## Ba2 Bi2 Sn1 (space group Cmc2$_{1}$, No. 36)
r2SCAN+rVV10 results
m$_{e}$* along a: 0.14 m_e
effective mass of electrons along the crystallographic c axis: 0.62 m_e
effective mass of electrons along the crystallographic b axis: 5.4 m_e

## B1 Li3 O8 P2 (space group P$\bar{1}$, No. 2)
r2SCAN results
strongest IR peak position: 892 cm⁻¹
I$_{IR}$ of the strongest band: 1844 km/mol
total infrared intensity: 9839 km/mol
highest polar LO phonon frequency: 1273 cm⁻¹

## Ca1 Fe1 La1 O4 (space group Cmc2$_{1}$, No. 36), wavelength: 193
HSE06 results
index of refraction at λ = 193 nm (HSE06): 2.12
Δn at 193 nm (HSE06 bands): 0.165

## perovskite NdRhO$_{3}$
r2SCAN results
ΔE$_{f}$: -2.4 eV/atom

## Cu2NiO3 (space group Pmmn)
r2SCAN+U and HSE06 results
ε$_{s}$: 11

## Ge2Sn3S4Se6 (space group P3m1)
r2SCAN+D3(BJ) results
lowest zone-centre optic mode frequency (negative when imaginary): 13.49 cm⁻¹

## amorphous SiO$_{2}$/HfO$_{2}$ interface modified by an oxide layer of 50 at.% Cs and 50 at.% Zr on a cation basis
r2SCAN results
remark: a learned potential made the glass
ΔVt: -1.26 V
thickness increment Δt: 3.27 angstrom
formation energy per cation from the crystalline oxide: -0.776 eV

## Al9 Ti2 Y3 (space group Immm, No. 71)
r2SCAN results
main component V$_{zz}$ of the EFG tensor at Ti: 3.45 ×10²¹ V/m²
EFG asymmetry parameter η at the Ti site: 0.80
magnitude of C$_{Q}$(Ti): 20.6 MHz
max. NQR freq. (Ti): 4.12 MHz